Calculated properties

With r²SCAN+rVV10, we obtain for ThAuNaTe3 (Cmcm) a cell volume V of 736.8 Å³ and a number of atoms in the cell of 24.
Calculations on SiH3F3·H2O (P21) with r²SCAN+D4 yield a cell volume V of 207.0 Å³ and a number of formula units Z of 2.
With r²SCAN+rVV10, we obtain for SbAsTe3 (Pnma) a cell volume V of 643.8 Å³ and a number of atoms in the cell of 20.
With r2SCAN, we obtain for MnSc5Ge3 (P63/mcm) a cell volume V of 346.3 Å³, a number of atoms in the cell of 18 and a volume per atom of 19.24 Å³.
With PBEsol, we obtain for Sn2Ge2RuP4 (P1) a cell volume V of 177.7 Å³, a number of formula units Z of 1 and a volume per atom of 19.75 Å³.
Calculations on LaCu2Zn (P63/mmc) with r2SCAN yield a cell volume V of 154.1 Å³ and a number of formula units Z of 2.
Calculations on SnC7 (R3) with PBE yield a cell volume V (hexagonal axes, Z = 3) of 189.2 Å³.
Calculations on VTaO4 (P-4m2) with PBE+U yield a cell volume V (Z = 1) of 61.65 Å³ and a volume per atom of 10.28 Å³.
Calculations on B2O3 (P-4) with r²SCANh yield a cell volume V (Z = 10) of 636.5 Å³ and a volume per atom of 12.73 Å³.
With PBE, we obtain for CaMg3F8 (Immm) a cell volume V (24 atoms) of 302.4 Å³.
Calculations on Hf3TiC4 (Cmmm) with SOGGA yield a cell volume V of 185.6 Å³ and a number of formula units Z of 2.
Calculations on Sn2Au3Ni3 (Pm) with PBE yield a cell volume V (8 atoms) of 129.7 Å³ and a volume per atom of 16.22 Å³.
With LDA, we obtain for Sc3PtAu2 (P4/mmm) a cell volume V (Z = 1) of 106.8 Å³.
With r2SCAN, we obtain for GaAl2C (P-3m1) a cell volume V of 115.4 Å³ and a number of atoms in the cell of 8.
Calculations on AgLaSb (P63/mmc) with LDA yield a cell volume V (Z = 2) of 150.2 Å³.
Calculations on W9V2Nb (Immm) with HSE06 yield a cell volume V of 371.6 Å³ and a number of atoms in the cell of 24.